DFT results

crystal  space group  theory  isochoric specific heat at 298 K [J/(g K)]
monoclinic SrAg₂TiF₈  P2/m  r²SCAN  0.521
monoclinic BiIn₃S₆  P2₁/m  r²SCAN+rVV10  0.310
hexagonal La₃BeSbS₇  P6₃  r²SCAN  0.355
rhombohedral FeGaF₆  R3̄  r²SCAN+U  0.681